Computed values

formula	symmetry	functional	remark	net moment [μB/formula unit]
KSrB3O6	C2221	r²SCAN	-	0.00
Ti2PSe2	P63/mmc	r²SCAN	-	0.00
RbTlPaCl$_{6}$	P$\bar{3}$1c	r2SCAN+rVV10	-	1.00
PaB$_{12}$	Fm$\bar{3}$m	r²SCAN	-	0.00
CsLiNpBr$_{6}$	P$\bar{3}$1c	r2SCAN+rVV10	-	0.00
WI$_{2}$Cl$_{2}$	C2/m	r2SCAN+U+rVV10	-	2.0
LiNi$_{3}$H$_{4}$	Pm$\bar{3}$n	r²SCAN	-	0.00
MnVO4	C2/c	r2SCAN+U	-	0.00
Ba6Fe8S15	I4/m	r²SCAN	-	0.00
LiCoBr$_{4}$	I$\bar{4}$	DFT-LDA	-	0.00
Na$_{2}$UO$_{3}$	C2/m	HISS	-	2.00
ZrCrSe$_{4}$	P2/m	DFT-LDA	-	2.21
Ti$_{8}$Ge$_{3}$N$_{6}$	P$\bar{6}$m2	r²SCAN	-	0.00
NiZrSe$_{5}$	Pmn2$_{1}$	HSE06+D3	the magnetic order is undecided	0.00
LaRhSe$_{3}$	Pnma	r²SCAN	-	0.00
NaF$_{2}$	P2$_{1}$/m	r2SCAN+rVV10	-	0.00